First-principles data

Q: What does a dielectric-dependent hybrid + SOC give for K0.5Na0.5NbO3/PbSn0.75Ti0.25O3 on KTaO3(001)?
A: The valence band offset (K0.5Na0.5NbO3 relative to PbSn0.75Ti0.25O3) is -0.538 eV, the computed band gap of K0.5Na0.5NbO3 is 2.963 eV and the computed band gap of PbSn0.75Ti0.25O3 is 3.398 eV.

Q: What does HSE06 + SOC give for In0.5Ga0.5P/Ge on Ge(110)?
A: The valence band offset (In0.5Ga0.5P relative to Ge) is -0.998 eV, the computed band gap of In0.5Ga0.5P is 1.944 eV and the computed band gap of Ge is 0.716 eV.

Task: estimate the a dielectric-dependent hybrid + SOC result for β-Al0.75In0.25GaO3/β-Al0.5Ga1.5O3 on β-Al0.75In0.25GaO3(001) (remark: this method failed a lab check: barrier for holes).
Answer: valence band offset (β-Al0.75In0.25GaO3 relative to β-Al0.5Ga1.5O3) -0.053 eV

Task: estimate the a dielectric-dependent hybrid + SOC result for the junction between KxAg1−xTaO3 (x = 0.5) and LaxBi1−xGaO3 (x = 0.5), coherently strained to (001)-oriented K0.5Ag0.5TaO3.
Answer: valence band offset (K0.5Ag0.5TaO3 relative to La0.5Bi0.5GaO3) -0.478 eV, computed band gap of K0.5Ag0.5TaO3 3.584 eV and computed band gap of La0.5Bi0.5GaO3 4.133 eV

Task: estimate the a dielectric-dependent hybrid + SOC result for the junction between NaNbO3 and NaSbO3, coherently strained to (001)-oriented NaNbO3.
Answer: valence band offset (NaNbO3 relative to NaSbO3) 0.619 eV, computed band gap of NaNbO3 3.531 eV and computed band gap of NaSbO3 3.483 eV

Q: What does a dielectric-dependent hybrid + SOC give for the junction between β-Al1.5In0.25Ga0.25O3 and β-AlxIn1−xGaO3 (x = 0.5), coherently strained to (010)-oriented β-Ga2O3 (remark: this method failed a lab check: barrier for holes)?
A: The valence band offset (β-Al1.5In0.25Ga0.25O3 relative to β-Al0.5In0.5GaO3) is -0.402 eV.

Task: estimate the a dielectric-dependent hybrid + SOC result for the junction between BaHfxTi1−xO3 (x = 0.75) and CaZrO3, coherently strained to (001)-oriented PrScO3.
Answer: valence band offset (BaHf0.75Ti0.25O3 relative to CaZrO3) 0.176 eV, computed band gap of BaHf0.75Ti0.25O3 4.53 eV and computed band gap of CaZrO3 6.12 eV

Task: estimate the HSE06 + SOC result for the junction between AlxGa1−xN (x = 0.625) and AlxGa1−xN (x = 0.875), coherently strained to (0001)-oriented AlN (remark: this method failed a lab check: barrier for holes).
Answer: valence band offset (Al0.625Ga0.375N relative to Al0.875Ga0.125N) 0.244 eV

Q: What does a dielectric-dependent hybrid + SOC give for the junction between Ba0.5Sr0.5Hf0.25Ge0.75O3 and KxAg1−xTaO3 (x = 0.5), coherently strained to (001)-oriented GdScO3?
A: The valence band offset (Ba0.5Sr0.5Hf0.25Ge0.75O3 relative to K0.5Ag0.5TaO3) is -0.003 eV, the computed band gap of Ba0.5Sr0.5Hf0.25Ge0.75O3 is 3.992 eV and the computed band gap of K0.5Ag0.5TaO3 is 3.583 eV.

Task: estimate the a dielectric-dependent hybrid + SOC result for the junction between LaScxIn1−xO3 (x = 0.25) and KNbO3, coherently strained to (001)-oriented KNbO3.
Answer: valence band offset (LaSc0.25In0.75O3 relative to KNbO3) 0.099 eV, computed band gap of LaSc0.25In0.75O3 5.525 eV and computed band gap of KNbO3 2.889 eV

Task: estimate the HSE06 + SOC result for the junction between Si1−xGex (x = 0.5) and Ge1−xSnx (x = 0.125), coherently strained to (001)-oriented Ge.
Answer: valence band offset (Si0.5Ge0.5 relative to Ge0.875Sn0.125) -0.541 eV and computed band gap of Si0.5Ge0.5 0.668 eV

Q: What does HSE06 + SOC give for the junction between InxGa1−xP (x = 0.1875) and ZnS, coherently strained to (110)-oriented In0.125Ga0.875P?
A: The valence band offset (In0.1875Ga0.8125P relative to ZnS) is 1.06 eV, the computed band gap of In0.1875Ga0.8125P is 2.13 eV and the computed band gap of ZnS is 3.10 eV.

Task: estimate the HSE06 + SOC result for InAs/Zn0.625Mg0.375Se0.5625Te0.4375 on InAs(110).
Answer: valence band offset (InAs relative to Zn0.625Mg0.375Se0.5625Te0.4375) 0.701 eV, computed band gap of InAs 0.300 eV and computed band gap of Zn0.625Mg0.375Se0.5625Te0.4375 1.995 eV

Q: What does HSE06 + SOC give for the junction between In0.6875Ga0.3125As0.0625P0.75Sb0.1875 and CdS, coherently strained to (110)-oriented InP?
A: The valence band offset (In0.6875Ga0.3125As0.0625P0.75Sb0.1875 relative to CdS) is 1.329 eV, the computed band gap of In0.6875Ga0.3125As0.0625P0.75Sb0.1875 is 0.983 eV and the computed band gap of CdS is 2.087 eV.

Task: estimate the HSE06 + SOC result for the junction between GaAs1−xSbx (x = 0.0625) and Ge, coherently strained to (110)-oriented GaAs0.875Sb0.125.
Answer: valence band offset (GaAs0.9375Sb0.0625 relative to Ge) -0.511 eV, computed band gap of GaAs0.9375Sb0.0625 1.02 eV and computed band gap of Ge 0.526 eV

Q: What does HSE06 + SOC give for the junction between Ge and Hg0.3125Cd0.0625Mg0.625S, coherently strained to (110)-oriented Ge?
A: The valence band offset (Ge relative to Hg0.3125Cd0.0625Mg0.625S) is 2.21 eV, the computed band gap of Ge is 0.716 eV and the computed band gap of Hg0.3125Cd0.0625Mg0.625S is 2.53 eV.

Q: What does a dielectric-dependent hybrid + SOC give for the junction between KTaO3 and Ba0.5Sr0.5Sn0.5Ti0.5O3, coherently strained to (001)-oriented KTaO3?
A: The valence band offset (KTaO3 relative to Ba0.5Sr0.5Sn0.5Ti0.5O3) is 0.012 eV, the computed band gap of KTaO3 is 3.775 eV and the computed band gap of Ba0.5Sr0.5Sn0.5Ti0.5O3 is 5.162 eV.

Task: estimate the HSE06 + SOC result for the junction between GaP1−xSbx (x = 0.6875) and InP, coherently strained to (001)-oriented InP.
Answer: valence band offset (GaP0.3125Sb0.6875 relative to InP) 0.881 eV and computed band gap of InP 1.384 eV

Task: estimate the HSE06 + SOC result for the junction between InxAl1−xN (x = 0.125) and AlxGa1−xN (x = 0.4375), coherently strained to (0001)-oriented AlN (remark: this method failed a lab check: barrier for holes).
Answer: valence band offset (In0.125Al0.875N relative to Al0.4375Ga0.5625N) -0.143 eV

Task: estimate the HSE06 + SOC result for the junction between ZnSe and AlxGa1−xAs (x = 0.4375), coherently strained to (110)-oriented GaAs.
Answer: valence band offset (ZnSe relative to Al0.4375Ga0.5625As) -0.777 eV, computed band gap of ZnSe 2.318 eV and computed band gap of Al0.4375Ga0.5625As 1.921 eV

Q: What does HSE06 + SOC give for AlSb/CdSe on GaSb(110)?
A: The valence band offset (AlSb relative to CdSe) is 1.234 eV, the computed band gap of AlSb is 1.433 eV and the computed band gap of CdSe is 1.389 eV.

Task: estimate the a dielectric-dependent hybrid + SOC result for the junction between PbHfO3 and PbZrxTi1−xO3 (x = 0.25), coherently strained to (001)-oriented KNbO3.
Answer: valence band offset (PbHfO3 relative to PbZr0.25Ti0.75O3) -0.177 eV, computed band gap of PbHfO3 3.058 eV and computed band gap of PbZr0.25Ti0.75O3 2.476 eV

Task: estimate the a dielectric-dependent hybrid + SOC result for the junction between β-AlxIn1−xGaO3 (x = 0.75) and β-(AlxGa1−x)2O3 (x = 0.75), coherently strained to (001)-oriented β-Al0.5Ga1.5O3 (remark: this method failed a lab check: barrier for holes).
Answer: valence band offset (β-Al0.75In0.25GaO3 relative to β-Al1.5Ga0.5O3) 0.264 eV

Task: estimate the HSE06 + SOC result for the junction between AlxGa1−xN (x = 0.25) and AlxGa1−xN (x = 0.875), coherently strained to (0001)-oriented AlN (remark: this method failed a lab check: barrier for holes).
Answer: valence band offset (Al0.25Ga0.75N relative to Al0.875Ga0.125N) 0.594 eV